Calculated properties

Compound, Symmetry, System, Functional, Remark, Defect formation energy at mid-gap [eV]
chalcopyrite BeGeP2, -, "Al(Be), growth conditions giving the lowest defect formation energy", r2SCAN with HSE06 band edges, further charges may be stable, 0.26
orthorhombic Rb4Mg3H10, Cmce, "Sr(Rb), 8f position, fractional coordinates 0, 0.04, 0.36, with the compound's decomposition products as reservoirs", r2SCAN with HSE06 band edges, further charges may be stable, -0.25
wurtzite InSb, -, "Zr(In), growth conditions giving the lowest defect formation energy", r2SCAN+rVV10 with HSE06 band edges, -, 1.79
orthorhombic CoPSe, Pbca, "Cl(Se), growth conditions giving the lowest defect formation energy", r2SCAN with HSE06 band edges, further charges may be stable, 1.37
monoclinic Li3Zn2SbO6, C2/m, "Va(O), 4i site, fractional coordinates 0.26, 0, 0.73, growth regime where this defect forms most readily", r2SCAN with HSE06 band edges, further charges may be stable, 1.18
3C-SiC, -, "Sc(Si), growth conditions giving the lowest defect formation energy", r2SCAN with HSE06 band edges, further charges may be stable, 3.36
CdZnSi2P4, I-4, "interstitial H, in the growth that favours it most", r2SCAN with HSE06 band edges, -, 1.54
příbramite (CuSbSe2), Pnma, "Sb(Se), Wyckoff position 4c at (0.12, 0.25, 0.32), growth conditions giving the defect its lowest formation energy", r2SCAN+rVV10 with HSE06 band edges, -, 0.62
cubic TaRuSb, F-43m, "Va(Ta), growth conditions giving the lowest defect formation energy", r2SCAN with HSE06 band edges, -, 2.28
Cs3AsS4, Pnma, "Mo on As's site, in the growth that favours it most", r2SCAN+rVV10 with HSE06 band edges, -, -0.17
scheelite-type HfGeO4, -, "H(i), growth conditions giving the lowest defect formation energy", r2SCAN with HSE06 band edges, -, 1.46
Y2Mo3O12, P-421m, "interstitial O, in the growth that favours it most", r2SCAN with HSE06 band edges, -, 2.38
Mg2Sn2As3P, C2, "Sb on Sn's site, in the growth that favours it most", r2SCAN+rVV10 with HSE06 band edges, -, 0.93
tetragonal Cd2SnGeP4, I-4, "Al(Ge), growth conditions giving the lowest defect formation energy", r2SCAN with HSE06 band edges, -, 0.23
2H-WS2, P63/mmc, "Ti(W), growth conditions giving the lowest defect formation energy", r2SCAN+rVV10 with HSE06 band edges, -, 0.52
tetragonal Cu3Ga3SiSe8, P-4, "Cr(Cu), 1a site (0, 0, 0), most favorable growth conditions for the defect", r2SCAN with HSE06 band edges, -, 1.27